- B$_{2}$Al$_{3}$N$_{3}$P$_{2}$ (R3m): SevenNet-0 (machine-learned potential) unit-cell volume (hexagonal axes, Z = 3) 329.6 Å³
- AlNbZrC (P-6m2): TPSS unit-cell volume 126.0 Å³, number of atoms in the cell 8
- Cu5CoAl4 (P4/mmm): DFT (r2SCAN) (remark: doubtful: it relaxed to a cell whose proportions differ from the given one's by over 8%) unit-cell volume 126.0 Å³, number of formula units Z 1
- PdCoFe$_{2}$ (P2/m): EAM (force field) unit-cell volume (Z = 1) 49.55 Å³
- ReCd$_{8}$Hg$_{2}$MgS$_{12}$ (P1): r²SCAN+rVV10 unit-cell volume 590.2 Å³, number of atoms in the cell 24
- CuIr$_{2}$Hf (P4/mmm): hybrid DFT (HSE06) unit-cell volume (Z = 1) 59.38 Å³, volume per atom 14.85 Å³
- CoNiGe2Si2 (R3m): MACE-MPA-0 (machine-learned potential) unit-cell volume (hexagonal axes, 18 atoms) 258.6 Å³
- GaCaPO (P3m1): PBEsol+D3 unit-cell volume 70.34 Å³, number of formula units Z 1
- ZnMgO$_{2}$ (P4/mmm): DFT (PBE) unit-cell volume (4 atoms) 39.83 Å³
- cubic ZrC: DFT (r2SCAN) unit-cell volume 104.7 Å³, number of formula units Z 4, volume per atom 13.09 Å³
- IrLaKO$_{4}$ (I4mm): DFT (PBEsol) unit-cell volume 190.8 Å³, number of formula units Z 2
- Ca2Ag (I4/mmm): DFT (PBEsol) unit-cell volume (6 atoms) 176.8 Å³, volume per atom 29.46 Å³